Computed values

DFT (r2SCAN) gives L12 MnPt3 (+2% biaxial strain parallel to (111), zero out-of-plane strain) a density of states within about 0.2 eV of the Fermi level of 0.752 states/eV per atom, a mean Fermi velocity of 4.571 10⁵ m/s, a spin polarisation near the Fermi level of 17.49 %, a largest spin moment on one atom of 4.198 μB, an energy relative to the unstrained cell of 18.61 meV/atom and a mean in-plane stress, positive in tension of 9.251 GPa. In experiments on unstrained MnPt3 (Cu3Au type, Pm-3m), the ordered moment is 3.6 μB (for Mn, 77 K, neutron diffraction and magnetization).

hybrid DFT (HSE06) predicts that Cu5Fe (space group Cmmm) has a density of states within about 0.2 eV of the Fermi level of 0.262 states/eV per atom, a spin polarisation near the Fermi level of -13.61 % and a largest spin moment on one atom of 3.500 μB.

AM05 predicts that W5Mo (space group P4/mmm) has a density of states within about 0.2 eV of the Fermi level of 0.491 states/eV per atom.

OFR2 gives Hf3TaO (space group Pm-3m) (under uniaxial strain of +3% in the [110] direction) a density of states within about 0.2 eV of the Fermi level of 0.503 states/eV per atom, an energy relative to the unstrained cell of 9.983 meV/atom and a uniaxial stress, positive in tension of 6.281 GPa.

HSE12 predicts that Zr2Ru (space group P-3m1) has a density of states within about 0.2 eV of the Fermi level of 0.896 states/eV per atom.

DFT (PBEsol) gives Mg4IrPtAl2 (space group P-6m2) ((0001) plane strained biaxially by -2%) (remark: doubtful) a density of states within about 0.2 eV of the Fermi level of 0.366 states/eV per atom.

BLYP+U predicts that PuCl3 (space group P63/m) (remark: doubtful) has a density of states within about 0.2 eV of the Fermi level of 1.127 states/eV per atom and a spin polarisation near the Fermi level of 100 %.

rev-vdW-DF2 gives the (111) surface of BaBi3 (space group Pm-3m) (slab thickness = 11.7 Å) a density of states within about 0.2 eV of the Fermi level of 0.612 states/eV per atom.

r²SCAN+SOC predicts that CdZnPb2Bi4 (space group I-4) has a density of states within about 0.2 eV of the Fermi level of 0.186 states/eV per atom.

rev-vdW-DF2 predicts that a (100)-oriented film of LaSnO (thickness: approx. 10 Å, indexing: ordered cell) (remark: doubtful) has a density of states within about 0.2 eV of the Fermi level of 0.225 states/eV per atom.

HSEsol predicts that LaAu2Sn2 (space group I4/mmm) (in the unit cell of LaAu2Ge2) has a density of states within about 0.2 eV of the Fermi level of 0.203 states/eV per atom.

DFT (r2SCAN) predicts that the (001) surface of ScHfZr2 (space group Pnma) (slab thickness = 19.2 Å) has a density of states within about 0.2 eV of the Fermi level of 0.867 states/eV per atom.

DFT (r2SCAN) gives the (110) surface of ScTiIrNi (space group F-43m) (4.4 Å film) a density of states within about 0.2 eV of the Fermi level of 0.931 states/eV per atom.

r²SCAN+D3(BJ) gives hexagonal Sb2Te (space group P-3m1) ((10-10) plane strained biaxially by +1.5%) a density of states within about 0.2 eV of the Fermi level of 0.066 states/eV per atom, an energy relative to the unstrained cell of 2.282 meV/atom and a mean in-plane stress, positive in tension of 0.766 GPa.

WC predicts that TiWPtAl3 (space group Amm2) has a density of states within about 0.2 eV of the Fermi level of 0.363 states/eV per atom.

WC predicts that YGa3 (space group Pm-3m) (in the unit cell of YPt3) has a density of states within about 0.2 eV of the Fermi level of 0.368 states/eV per atom and a mean Fermi velocity of 8.111 10⁵ m/s.

GAM predicts that Ir5Ni (space group P4/mmm) (in the unit cell of Ir5Pt) has a density of states within about 0.2 eV of the Fermi level of 1.376 states/eV per atom.

hybrid DFT (HSE06) predicts that Cr6NiPt (space group Pm-3) has a density of states within about 0.2 eV of the Fermi level of 0.745 states/eV per atom.

mBEEF gives BaCaCd2Ag2 (space group P-3m1) a density of states within about 0.2 eV of the Fermi level of 0.625 states/eV per atom.

SCAN gives MoRh2 (space group Cmcm) a density of states within about 0.2 eV of the Fermi level of 0.779 states/eV per atom.

hybrid DFT (HSE06) gives Co2Al3 (space group I4/mmm) a density of states within about 0.2 eV of the Fermi level of 0.197 states/eV per atom, a spin polarisation near the Fermi level of 31.44 % and a largest spin moment on one atom of 0.939 μB.

DFT (LDA) gives Hf3Te2 (space group I4/mmm) ((001) plane strained biaxially by +0.75%) a density of states within about 0.2 eV of the Fermi level of 0.543 states/eV per atom.

DFT (PBEsol) gives Cd2CoSn (space group P63/mmc) a density of states within about 0.2 eV of the Fermi level of 0.358 states/eV per atom.

OFR2 predicts that CuGeAsSe (space group R3m) has a density of states within about 0.2 eV of the Fermi level of 0.160 states/eV per atom and a mean Fermi velocity of 3.987 10⁵ m/s.